Simulation summary

According to r²SCAN+U+rVV10, CsInVCl6 (P312) has a cell volume V (Z = 1) of 283.8 Å³ and a volume per atom of 31.53 Å³.
At the B3LYP level, LaSbS2Br2 (P2_1/c) (remark: it relaxed far from the starting structure) shows a cell volume V (Z = 8) of 1680 Å³.
According to r²SCAN+rVV10, HgP2 (P63/mmc) has a cell volume V of 135.0 Å³ and a number of atoms in the cell of 6.
According to GGA-PBEsol, YSnGe (P6_3/mmc) has a cell volume V of 144.1 Å³, a number of atoms in the cell of 6 and a volume per atom of 24.02 Å³.
At the r²SCAN-L level, Ru2PtAg (Pmmm) shows a cell volume V (4 atoms) of 60.71 Å³.
According to r²SCAN+rVV10, PbSb2Te4 (R-3m) has a cell volume V (hexagonal axes) of 700.3 Å³, a number of atoms in the cell of 21 and a volume per atom of 33.35 Å³.
According to r²SCAN, Zr6O (R-3) has a cell volume V (hexagonal axes) of 429.0 Å³ and a number of atoms in the cell of 21.
At the r²SCAN level, LiMnGaAs2 (P-4m2) shows a cell volume V (Z = 1) of 105.5 Å³ and a volume per atom of 21.09 Å³.